Simulation summary

According to DFT-r2SCAN, B2 Mg1 Ru5 Ta2 [P4/mbm, no. 127] has an absolute value of the nuclear quadrupole coupling constant of tantalum of 278 MHz, a position of the highest-frequency peak in the tantalum NQR spectrum of 54.4 MHz, a main component Vzz of the EFG tensor at B of 0.29 ×10²¹ V/m², a η of the EFG at B of 0.21, an absolute value of the nuclear quadrupole coupling constant of boron of 0.282 MHz and a position of the highest-frequency peak in the boron NQR spectrum of 0.142 MHz.

At the DFT-r2SCAN level, Ca1 S6 Ta3 [P63/mcm, no. 193] shows an absolute value of the nuclear quadrupole coupling constant of sulfur of 3.36 MHz and a position of the highest-frequency peak in the sulfur NQR spectrum of 1.73 MHz.

According to DFT-r2SCAN, Co2 Si2 Sr1 [Cmcm, no. 63] has an absolute value of the nuclear quadrupole coupling constant of cobalt of 47.7 MHz, a position of the highest-frequency peak in the cobalt NQR spectrum of 9.91 MHz, a main component Vzz of the EFG tensor at Si of 6.06 ×10²¹ V/m² and a η of the EFG at Si of 0.59.

At the r2SCAN+U level, H1 Li1 O10 P3 V1 [P2/c, no. 13] shows an absolute value of the nuclear quadrupole coupling constant of vanadium of 9.11 MHz, a position of the highest-frequency peak in the vanadium NQR spectrum of 1.95 MHz, a main component Vzz of the EFG tensor at H of 0.43 ×10²¹ V/m², a η of the EFG at H of 0.78, an absolute value of the nuclear quadrupole coupling constant of hydrogen of 0.029 MHz and a position of the highest-frequency peak in the hydrogen NQR spectrum of 0.028 MHz.

At the DFT-r2SCAN level, Cu1 K1 Na4 O2 Te1 [P4/mmm, no. 123] shows an absolute value of the nuclear quadrupole coupling constant of sodium of 6.21 MHz, a position of the highest-frequency peak in the sodium NQR spectrum of 3.11 MHz, a main component Vzz of the EFG tensor at Cu of -9.33 ×10²¹ V/m², a η of the EFG at Cu of 0.00, an absolute value of the nuclear quadrupole coupling constant of copper of 49.6 MHz and a position of the highest-frequency peak in the copper NQR spectrum of 24.8 MHz.

At the DFT-r2SCAN level, Mn1 Nb1 Ni9 V1 [R3m, no. 160] shows an absolute value of the nuclear quadrupole coupling constant of vanadium of 2.30 MHz, a position of the highest-frequency peak in the vanadium NQR spectrum of 0.494 MHz, a main component Vzz of the EFG tensor at Mn of 0.12 ×10²¹ V/m², a η of the EFG at Mn of 0.00, an absolute value of the nuclear quadrupole coupling constant of manganese of 0.954 MHz and a position of the highest-frequency peak in the manganese NQR spectrum of 0.286 MHz.

At the DFT-r2SCAN level, Ga2SbP [I-42d] shows an absolute value of the nuclear quadrupole coupling constant of antimony of 16.4 MHz, a position of the highest-frequency peak in the antimony NQR spectrum of 4.91 MHz, a main component Vzz of the EFG tensor at P of 0.61 ×10²¹ V/m² and a η of the EFG at P of 0.00.

According to DFT-r2SCAN, ordered Zr0.5Ti0.5NiCuAl [P-4m2, no. 115] has an absolute value of the nuclear quadrupole coupling constant of titanium of 6.59 MHz, a position of the highest-frequency peak in the titanium NQR spectrum of 1.41 MHz, a main component Vzz of the EFG tensor at Ni of 0.64 ×10²¹ V/m², a η of the EFG at Ni of 0.58, an absolute value of the nuclear quadrupole coupling constant of nickel of 2.52 MHz and a position of the highest-frequency peak in the nickel NQR spectrum of 1.33 MHz.

According to DFT-r2SCAN, B1 Ca2 Pd6 Zn1 [R-3m, no. 166] has an absolute value of the nuclear quadrupole coupling constant of palladium of 134 MHz, a position of the highest-frequency peak in the palladium NQR spectrum of 40.1 MHz, a main component Vzz of the EFG tensor at Zn of -7.66 ×10²¹ V/m², a η of the EFG at Zn of 0.00, an absolute value of the nuclear quadrupole coupling constant of zinc of 22.6 MHz and a position of the highest-frequency peak in the zinc NQR spectrum of 6.78 MHz.

According to r2SCAN+U+rVV10, CsRb2FeCl5 [I4/mcm] has an absolute value of the nuclear quadrupole coupling constant of rubidium of 12.9 MHz, a position of the highest-frequency peak in the rubidium NQR spectrum of 6.44 MHz, a main component Vzz of the EFG tensor at Fe of 18.1 ×10²¹ V/m² and a η of the EFG at Fe of 0.00.

At the DFT-r2SCAN level, Au6 Ge1 Zn1 [I4/mmm, no. 139] shows an absolute value of the nuclear quadrupole coupling constant of germanium of 19.1 MHz and a position of the highest-frequency peak in the germanium NQR spectrum of 3.18 MHz.

According to DFT-r2SCAN, As2 Nb2 Sr1 [I4/mmm, no. 139] has an absolute value of the nuclear quadrupole coupling constant of niobium of 55.1 MHz, a position of the highest-frequency peak in the niobium NQR spectrum of 9.19 MHz, a main component Vzz of the EFG tensor at As of 2.12 ×10²¹ V/m², a η of the EFG at As of 0.00, an absolute value of the nuclear quadrupole coupling constant of arsenic of 16.0 MHz and a position of the highest-frequency peak in the arsenic NQR spectrum of 7.98 MHz.